* thallium copper cobalt fluoride (Tl2CuCo3F12) [P1, triclinic]: r2SCAN+U effective mass of holes in the [101] direction 1.4 m0
* Cs2NbBr4F2 [C2/m, monoclinic]: r2SCAN+rVV10 hole effective mass along the b axis 23 m0, valence-band hole effective mass at an angle of 20° to a 48 m0, mh at 20° to the (001) plane normal 48 m0
* rubidium thallium indium chloride (RbTl2InCl6) [R-3, rhombohedral]: r2SCAN+rVV10 in-plane (ab) hole effective mass 1.9 m0, effective mass of holes in the c direction 3.9 m0
* cesium thallium niobium sulfide (CsTl2NbS4) [I-42m, tetragonal]: r2SCAN+rVV10 in-plane (ab) hole effective mass 0.60 m0, effective mass of holes in the c direction 2.0 m0
* Ba2Nd2Cu2Ti2O11 [P4/mmm, tetragonal]: DFT (r2SCAN) in-plane (ab) hole effective mass 0.39 m0
* K2Be3SiAs4 [C222, orthorhombic]: DFT (r2SCAN) effective mass of holes in the c direction 0.26 m0, a-axis hole effective mass 0.27 m0, hole effective mass along the b axis 18 m0
* AgGaP2S6 [Pbca, orthorhombic]: r2SCAN+rVV10 a-axis hole effective mass 2.9 m0, hole effective mass along the b axis 13 m0, effective mass of holes in the c direction 22 m0
* Cs3BaGe2Br9 [P-3m1, trigonal]: r2SCAN+rVV10 in-plane (ab) hole effective mass 0.41 m0, effective mass of holes in the c direction 0.50 m0
* Y2GeO4(CO3) [P-1]: DFT (r2SCAN) hole effective mass mh* at 14° to the [111] axis 4.3 m0, hole effective mass mh* at 11° to the [1−10] axis 13 m0, hole effective mass at 11 degrees from the crystallographic c direction 37 m0
* SrSb2F10 [Cc, monoclinic]: r2SCAN+rVV10 hole effective mass along the b axis 3.0 m0
* Pb2SCl2 [P-3m1, trigonal]: r2SCAN+rVV10 in-plane (ab) hole effective mass 0.63 m0, effective mass of holes in the c direction 1.4 m0
* Cs3Sr(AsO4)2 [C2/m, monoclinic]: DFT (r2SCAN) hole effective mass mh* at 19° to the [101] axis 3.6 m0, hole effective mass mh* at 2° to the [10−1] axis 12 m0, hole effective mass along the b axis 15 m0
* strontium calcium uranium nitride (Sr3CaU2N6) [C2/m, monoclinic]: DFT (r2SCAN) hole effective mass along the b axis 29 m0
* Mn2CrNpO8 [Cmm2]: r2SCAN+U hole effective mass along the b axis 1.7 m0, a-axis hole effective mass 7.1 m0
* C16H32N2O9 [C2, monoclinic]: r2SCAN+rVV10 mh at 7° to the (001) plane normal 3.3 m0, valence-band hole effective mass at an angle of 7° to a 9.5 m0, hole effective mass along the b axis 21 m0
* rubidium uranium plutonium selenide (Rb2UPu2Se6) [C2/m, monoclinic]: r2SCAN+rVV10 a-axis hole effective mass 0.90 m0, hole effective mass along the b axis 2.5 m0
* K2LiAl3F12 [R-3m]: DFT (r2SCAN) in-plane (ab) hole effective mass 12 m0, effective mass of holes in the c direction 4.5 m0
* C9H6CrO3 [P21/m]: r2SCAN+rVV10 hole effective mass along the b axis 26 m0, mh* (⊥ ab plane) 33 m0
* calcium gallium niobium oxide (Ca2GaNbO6) [C2/m, monoclinic]: DFT (r2SCAN) hole effective mass along the b axis 1.3 m0, effective mass of holes in the c direction 1.4 m0, mh* (⊥ bc plane) 15 m0
* C8H13Cl2N5O4Zn [P-1]: r2SCAN+rVV10 hole effective mass mh* at 4° to the [01−1] axis 5.0 m0, hole effective mass mh* at 18° to the [011] axis 9.4 m0
* barium calcium magnesium phosphide (BaCaMgP2) [Cmc2_1, orthorhombic]: r2SCAN+rVV10 effective mass of holes in the c direction 0.26 m0, hole effective mass along the b axis 1.3 m0, a-axis hole effective mass 1.3 m0
* BiInF4 [I41/amd]: DFT (r2SCAN) in-plane (ab) hole effective mass 4.3 m0, effective mass of holes in the c direction 2.0 m0
* GdAtBr2 [C2/m]: r2SCAN+rVV10 effective mass of holes in the [101] direction 0.84 m0, hole effective mass along the b axis 3.1 m0, hole effective mass mh* at 3° to the [10−1] axis 4.8 m0
* YAg2SbS4 [P2/m]: DFT (r2SCAN) hole effective mass at 18 degrees from the crystallographic c direction 0.11 m0, m* of holes at 18° from the normal to (100) 0.63 m0, hole effective mass along the b axis 0.87 m0